When Ba12MgAg6 (Im-3) is calculated with DFT (r2SCAN), the magnetic polarization J is 0.029 T and the P(E_F) is 3 %.
When MgMoRu2 (P4/mmm) is calculated with DFT (r2SCAN), the maximum ρλ over the transport axes is 33.8 ×10⁻¹⁶ Ω m².